DFT results

1. MgAg3Cl8 [C2/m]: r2SCAN+rVV10 convex hull distance ΔE_hull 21 meV atom⁻¹, E_coh per atom 2.79 eV/atom, density of states at the Fermi energy 0.38 per eV per atom, unrenormalised electronic heat capacity coefficient 10.8 mJ/(mol K²), calculated density 3.75 g/cm3
2. Al12Co7 [P-1]: r2SCAN convex hull distance ΔE_hull 66 meV atom⁻¹, E_coh per atom 4.40 eV/atom, density of states at the Fermi energy 0.32 per eV per atom, unrenormalised electronic heat capacity coefficient 14.2 mJ/(mol K²), calculated density 5.00 g/cm3
3. Pt12FeMn3 [P4/mmm]: r2SCAN convex hull distance ΔE_hull 2 meV atom⁻¹, E_coh per atom 5.62 eV/atom, density of states at the Fermi energy 0.71 per eV per atom, unrenormalised electronic heat capacity coefficient 27.0 mJ/(mol K²), calculated density 17.86 g/cm3, formation enthalpy with spin-orbit coupling -0.442 eV/atom
4. Al3Au2IrTi2Hf [Amm2]: r2SCAN convex hull distance ΔE_hull 20 meV atom⁻¹, E_coh per atom 5.22 eV/atom, density of states at the Fermi energy 0.53 per eV per atom, unrenormalised electronic heat capacity coefficient 11.34 mJ/(mol K²), calculated density 10.28 g/cm3, formation enthalpy with spin-orbit coupling -0.753 eV/atom